Computed values

Tl3Cd2Cl7 in Pbam; r2SCAN+rVV10; Tl 6s electron count per atom (filled states) 2.0; band center ε_6s − E_VBM of occupied Tl states -3.07 eV; Tl 6p electron count per atom (filled states) 0.8; Cd 4d electron count per atom (filled states) 10; band center ε_4d − E_VBM of occupied Cd states -7.63 eV; Cl 3p electron count per atom (filled states) 5.5
WCo2B4 in Immm; r2SCAN; volume-specific absorption cross-section σ_abs/V of a small sphere in H₂O (400–700 nm) 13 μm²/μm³; volume-specific absorption cross-section σ_abs/V of a small sphere in H₂O (700–1350 nm) 3.9 μm²/μm³
C3H5AgOS2 in P21/c, No. 14; HSE06; calculated monolayer band gap 2.75 eV
Hf2NbPd in P4/mmm, No. 123; r2SCAN; unscreened Drude plasma energy 5.36 eV; smallest principal Drude plasma energy ħω_p 4.04 eV; lowest plasmon energy ħω_pl 12.57 eV; −ε′/ε″ (633 nm) 0.30; solar absorptivity of the opaque material 36 %; luminous transmittance of a 10 nm thick film 23 %
Ag3Zn4Ga in P-6m2, No. 187; r2SCAN; square root of the Fermi-surface average of v_F² 12.44 10⁵ m/s; intraband plasma frequency for a-axis polarisation 7.27 eV; b-axis plasma energy ħω_p 7.27 eV; ωp (E ∥ c) 7.92 eV
TiAl(101) on an InGaO3(0001) substrate; r2SCAN+rVV10 (remark: this method failed a lab check: work of separation); work of separation W_sep 3.22 J m⁻²
PtTe2I in C2/m, No. 12; r2SCAN+rVV10; worst-axis ρ0λ 22.1 ×10⁻¹⁶ Ω m²
K2SeBr2Cl4 in I4/mmm, No. 139; HSE06; calculated VBM–CBM gap 2.55 eV